crystal & theory & remark & result & experiment \\
\hline
AlAs/Sn$_{0.03125}$Ge$_{0.96875}$ heterostructure grown on GaAs(110) & HSE06+SOC & - & hole barrier from the first layer into the second -1.334 eV; theoretical first layer's gap 1.969 eV; theoretical second layer's gap 0.579 eV & - \\
Na0.5K0.5NbO3/LaSc0.5Al0.5O3 heterostructure grown on Na0.5K0.5NbO3(001) & a dielectric-dependent hybrid+SOC & - & hole barrier from the first layer into the second 0.100 eV; theoretical first layer's gap 3.067 eV; theoretical second layer's gap 6.347 eV & - \\
NaTaO$_3$/Sr$_{0.5}$Ba$_{0.5}$TiO$_3$ heterostructure grown on KTaO$_3$(001) & a dielectric-dependent hybrid+SOC & - & hole barrier from the first layer into the second -0.388 eV; theoretical first layer's gap 4.064 eV; theoretical second layer's gap 3.223 eV & - \\
GaP$_{0.8125}$As$_{0.1875}$/ZnSe$_{0.625}$S$_{0.375}$ heterostructure grown on ZnS$_{0.9375}$Te$_{0.0625}$(110) & HSE06+SOC & - & hole barrier from the first layer into the second 0.660 eV; theoretical first layer's gap 1.958 eV; theoretical second layer's gap 2.637 eV & - \\
BiSc$_{0.5}$Al$_{0.5}$O$_3$/AgNbO$_3$ heterostructure grown on Ba$_{0.5}$Pb$_{0.5}$TiO$_3$(001) & a dielectric-dependent hybrid+SOC & - & hole barrier from the first layer into the second -0.272 eV; theoretical first layer's gap 3.551 eV; theoretical second layer's gap 2.268 eV & - \\
Mg0.1875Zn0.8125O/Mg0.0625Zn0.9375O on GaN(10−10) & HSE06+SOC & this method failed a lab check: barrier for holes & hole barrier from the first layer into the second -0.0922 eV & - \\
β-AlGaO$_3$/β-Al$_{1.25}$In$_{0.25}$Ga$_{0.5}$O$_3$ heterostructure grown on β-AlGaO$_3$(001) & a dielectric-dependent hybrid+SOC & this method failed a lab check: barrier for holes & hole barrier from the first layer into the second 0.024 eV & - \\
LaSc$_{0.25}$Al$_{0.75}$O$_3$/Sr$_{0.5}$Ba$_{0.5}$TiO$_3$ heterostructure grown on SrTiO$_3$(001) & a dielectric-dependent hybrid+SOC & - & hole barrier from the first layer into the second -0.278 eV; theoretical first layer's gap 6.11 eV; theoretical second layer's gap 3.30 eV & - \\
β-Ga0.75Al1.25O3/β-Ga1.25Al0.75O3 heterostructure grown on β-Ga1.25Al0.75O3($\bar{2}$01) & a dielectric-dependent hybrid+SOC & this method failed a lab check: barrier for holes & hole barrier from the first layer into the second -0.155 eV & - \\
Ba0.5Pb0.5SnO3/LaInO3 on LaInO3(001) & a dielectric-dependent hybrid+SOC & - & hole barrier from the first layer into the second -0.124 eV; theoretical first layer's gap 2.972 eV; theoretical second layer's gap 4.780 eV & - \\
Al0.3125Ga0.6875As/Zn0.5Cd0.5S0.5625Se0.4375 on GaAs(110) & HSE06+SOC & - & hole barrier from the first layer into the second 1.023 eV; theoretical first layer's gap 1.719 eV; theoretical second layer's gap 2.154 eV & - \\
GaAs0.875P0.125/Si0.125Ge0.875 on GaAs0.25P0.75(110) & HSE06+SOC & - & hole barrier from the first layer into the second -0.559 eV; theoretical first layer's gap 1.48 eV; theoretical second layer's gap 0.561 eV & - \\
Ba$_{0.5}$Sr$_{0.5}$Hf$_{0.5}$Ti$_{0.5}$O$_3$/BaSnO$_3$ heterostructure grown on BaSnO$_3$(001) & a dielectric-dependent hybrid+SOC & - & hole barrier from the first layer into the second 0.527 eV; theoretical first layer's gap 4.182 eV; theoretical second layer's gap 3.031 eV & - \\
GaSb$_{0.4375}$P$_{0.5625}$/Ge heterostructure grown on Ge(110) & HSE06+SOC & - & hole barrier from the first layer into the second -0.275 eV; theoretical first layer's gap 1.207 eV; theoretical second layer's gap 0.716 eV & - \\
β-Al1.25Ga0.75O3/β-Al0.25Ga1.75O3 on β-Al0.25Ga1.75O3(−201) & a dielectric-dependent hybrid+SOC & this method failed a lab check: barrier for holes & hole barrier from the first layer into the second -0.262 eV & - \\
InAs/Zn0.9375Mg0.0625Te on InAs(110) & HSE06+SOC & - & hole barrier from the first layer into the second 0.155 eV; theoretical first layer's gap 0.300 eV; theoretical second layer's gap 2.002 eV & - \\
BaTiO$_3$/PbSnO$_3$ heterostructure grown on PbSnO$_3$(001) & a dielectric-dependent hybrid+SOC & - & hole barrier from the first layer into the second -0.266 eV; theoretical first layer's gap 3.064 eV; theoretical second layer's gap 3.003 eV & - \\
Ge/Ga$_{0.8125}$In$_{0.1875}$As heterostructure grown on Ge(110) & HSE06+SOC & - & hole barrier from the first layer into the second 0.463 eV; theoretical first layer's gap 0.716 eV; theoretical second layer's gap 1.06 eV & - \\
Ga$_{0.9375}$Al$_{0.0625}$N/In$_{0.1875}$Al$_{0.5}$Ga$_{0.3125}$N heterostructure grown on GaN(0001) & HSE06+SOC & this method failed a lab check: barrier for holes & hole barrier from the first layer into the second 0.0754 eV & - \\
AlN/GaN on GaN(0001) & HSE06+SOC & this method failed a lab check: barrier for holes & hole barrier from the first layer into the second -0.487 eV & the interface of AlN with GaN (wurtzite): valence band offset 0.7 eV (GaN's edge is the higher, X-ray photoemission) \\
Sn$_{0.125}$Ge$_{0.875}$/AlSb$_{0.25}$As$_{0.75}$ heterostructure grown on Ge(110) & HSE06+SOC & - & hole barrier from the first layer into the second 1.006 eV; theoretical first layer's gap 0.266 eV; theoretical second layer's gap 1.260 eV & - \\
GaN/In$_{0.1875}$Al$_{0.625}$Ga$_{0.1875}$N heterostructure grown on GaN(10$\bar{1}$0) & HSE06+SOC & this method failed a lab check: barrier for holes & hole barrier from the first layer into the second 0.281 eV & - \\
β-AlGa$_{0.75}$In$_{0.25}$O$_3$/β-Ga$_{1.25}$Al$_{0.75}$O$_3$ heterostructure grown on β-Ga$_2$O$_3$($\bar{2}$01) & a dielectric-dependent hybrid+SOC & this method failed a lab check: barrier for holes & hole barrier from the first layer into the second 0.059 eV & - \\
BaZr0.25Sn0.75O3/Y0.5Bi0.5InO3 on La0.5Y0.5InO3(001) & a dielectric-dependent hybrid+SOC & - & hole barrier from the first layer into the second -1.581 eV; theoretical first layer's gap 4.949 eV; theoretical second layer's gap 4.181 eV & - \\
Zn$_{0.8125}$Mg$_{0.1875}$O/ZnO heterostructure grown on ZnO(10$\bar{1}$0) & HSE06+SOC & this method failed a lab check: barrier for holes & hole barrier from the first layer into the second -0.141 eV & - \\